DFT results

Pd$_8$PTe$_2$ [#12] | r²SCAN | ⟨q$_{Bader}$⟩(Pd): -0.08 e | ⟨q$_{Bader}$⟩(P): 0.14 e | ⟨q$_{Bader}$⟩(Te): 0.25 e
CaLu$_2$O$_4$ [#227] | r²SCAN | energy above the hull (EAH): 36 meV/atom | atomisation energy per atom: 6.80 eV/atom | density ρ: 7.20 g cm⁻³; vs experimental value: CaLu2O4 (CaFe2O4 type, Pnma): density = 8.09 g/cm³ (single crystal, X-ray diffraction)
MgNi$_2$In [#194] | PBEsol+DMFT | maximum long-time d-shell magnetic moment in the paramagnetic phase: 0.086 μ_B | largest instantaneous d-shell moment m$_{inst}$: 0.934 μ_B | quasi-particle mass in units of the bare band mass: 1.338
Ga, (010)-cut slab, about 12 Å thick, with In for the outermost Ga | HSE06 | computed bandgap energy: 0.00 eV
Li$_4$PdZrO$_6$ [#5] | r²SCAN | effective mass m$_n$* for electrons 6° away from [101]: 1.2 m_e | m$_e$*[010]: 3.6 m_e | effective mass m$_n$* for electrons 6° away from [10$\bar{1}$]: 12 m_e
PdPt$_7$Bi$_2$Sb$_2$ [#139] | r²SCAN | DOS at E$_F$ with SOC: 0.57 per eV per atom
Cs$_3$Tm$_3$NpS$_8$ [#166] | r2SCAN+rVV10 shifted to the HSE06 gap | ordinary index n$_o$ at 589 nm (E ⊥ c): 2.22 | n$_c$(589 nm): 2.09
NaLuCu2P2 [P-3m1] | r²SCAN | interband part of Im ε(ω) at a photon energy of 3 eV: 7.0 | interband part of Im ε(ω) at a photon energy of 5 eV: 6.4
ThWSi$_2$ [#62] | Eliashberg theory (on r2SCAN's linear response, with PBEsol's spin-orbit correction) | γ (r2SCAN, with SOC correction if any): 7.23 mJ/(mol K²) | anisotropic Eliashberg T$_c$ (r2SCAN, with any spin-orbit correction): 1.9 K | electron-phonon coupling constant λ: 0.59 | r2SCAN-based isotropic Migdal–Eliashberg critical temperature corrected for spin-orbit interaction where applicable: 1.8 K | r2SCAN London penetration depth λ$_L$ in the clean limit, including any SOC correction: 100 nm | clean-limit coherence length (r2SCAN, with any SOC correction): 145 nm
Bi4AuTe7 [P-3m1, No. 164] | r2SCAN+rVV10 | R(450 nm): 71 % | R(550 nm): 67 % | R(633 nm): 65 % | R(650 nm): 65 %
H-terminated diamond (100) with a niobium digermanide overlayer | r2SCAN with HSE06 band edges (remark: this method failed its lab check) | n-type Schottky barrier: 5.00 eV | p-type Schottky barrier: 0.29 eV
MoTe2 [P-6m2], electrons | HSE06 + SOC | 900 K Seebeck coefficient when doped to 1e+18 carriers per cubic centimeter: -747 μV K⁻¹ | 900 K Seebeck coefficient when doped to 1e+19 carriers per cubic centimeter: -566 μV K⁻¹ | 900 K Seebeck coefficient when doped to 1e+20 carriers per cubic centimeter: -369 μV K⁻¹ | 900 K Seebeck coefficient when doped to 1e+21 carriers per cubic centimeter: -178 μV K⁻¹